Computed values

Task: estimate the DFT-PBEsol result for the bismuth antimonide BiSb (No. 225).
Answer: conventional cell volume (8 atoms) 249.4 Å³

Q: What does MACE-MPA-0 (machine-learned potential) give for the tungsten nitride WN (No. 186)?
A: The conventional cell volume is 48.11 Å³ and the number of formula units Z is 2.

Task: estimate the MACE-MPA-0 (machine-learned potential) result for palmierite-type Ba3Nb2O8 (R-3m).
Answer: conventional cell volume (hexagonal axes) 716.3 Å³ and number of atoms in the cell 39

Task: estimate the DFT (LDA) result for the molybdenum phosphide MoP (No. 187).
Answer: conventional cell volume (2 atoms) 27.84 Å³

Task: estimate the DFT (r2SCAN) result for La4Cu2ZnMoO12 (No. 12).
Answer: conventional cell volume 1202 Å³ and number of formula units Z 4

Task: estimate the DFT-PBEsol result for intermetallic TaNbMo8 (No. 83).
Answer: conventional cell volume 157.3 Å³ and number of formula units Z 1

Task: estimate the DFT (r2SCAN) result for the barium platinum mercury nitride Ba2PtHgN (No. 123).
Answer: conventional cell volume (Z = 1) 132.5 Å³

Q: What does DFT (r2SCAN) give for the lithium tantalum iridium antimonide LiTa3Ir4Sb4 (No. 121)?
A: The conventional cell volume (Z = 2) is 474.5 Å³ and the volume per atom is 19.77 Å³.

Q: What does SevenNet-l3i5 (machine-learned potential) give for the strontium scandium carbide Sr4Sc2C (No. 141)?
A: The conventional cell volume (Z = 4) is 981.0 Å³.

Q: What does DFT (r2SCAN) give for the potassium sodium rhodium fluoride KNa11Rh6F36 (No. 150)?
A: The conventional cell volume (54 atoms) is 731.2 Å³ and the volume per atom is 13.54 Å³.

Q: What does DFT-PBE give for L10 NiPd (P4/mmm)?
A: The conventional cell volume is 26.52 Å³, the number of atoms in the cell is 2 and the volume per atom is 13.26 Å³.

Q: What does MACE-MPA-0 (machine-learned potential) give for the calcium tantalum oxide CaTa2O6 (No. 136)?
A: The conventional cell volume is 233.3 Å³ and the number of formula units Z is 2.

Q: What does r2SCAN+rVV10 give for Bi2SiTe4 (No. 166)?
A: The conventional cell volume (hexagonal axes) is 668.6 Å³ and the number of atoms in the cell is 21.

Task: estimate the DFT (r2SCAN) result for the potassium indium molybdenum oxide KInMo2O8 (No. 148).
Answer: conventional cell volume (hexagonal axes, Z = 3) 571.7 Å³

Q: What does DFT-PBE give for LiGeSiN3 (No. 9)?
A: The conventional cell volume is 254.9 Å³, the number of atoms in the cell is 24 and the volume per atom is 10.62 Å³.

Q: What does DFT (r2SCAN) give for the iron arsenide FeAs2 (No. 140)?
A: The conventional cell volume (12 atoms) is 171.5 Å³ and the volume per atom is 14.30 Å³.

Task: estimate the DFT-PBEsol result for intermetallic AuAl (No. 65).
Answer: conventional cell volume (4 atoms) 65.68 Å³ and volume per atom 16.42 Å³

Q: What does PBE0 give for ZnIn2GeN4 (No. 121)?
A: The conventional cell volume is 213.2 Å³ and the number of atoms in the cell is 16.

Task: estimate the DFT (r2SCAN) result for Pd5AuTe (P4/mmm).
Answer: conventional cell volume 120.5 Å³ and number of atoms in the cell 7

Q: What does MACE-MPA-0 (machine-learned potential) give for the scandium indium nitride Sc2InN3 (No. 164)?
A: The conventional cell volume is 72.02 Å³ and the number of atoms in the cell is 6.

Task: estimate the r2SCAN+U result for the copper nickel plutonium oxide CuNiPuO6 (No. 102).
Answer: conventional cell volume 199.3 Å³ and number of formula units Z 2

Task: estimate the DFT (r2SCAN) result for intermetallic Zr2AuIn (No. 139).
Answer: conventional cell volume 165.0 Å³, number of formula units Z 2 and volume per atom 20.63 Å³

Task: estimate the r2SCAN-L result for the titanium niobium oxide TiNbO4 (No. 119).
Answer: conventional cell volume 148.8 Å³ and number of atoms in the cell 12

Task: estimate the DFT (r2SCAN) result for Cm3TaO7 (No. 62).
Answer: conventional cell volume (44 atoms) 629.6 Å³